{"compound": "CsBiBe₂Cl₈", "space_group": "R3̄", "method": "r2SCAN+rVV10", "volume [Å³ per atom]": 25.6}
{"compound": "K₅Br₄F", "space_group": "I4/mmm", "method": "r2SCAN+rVV10", "volume [Å³ per atom]": 32.2}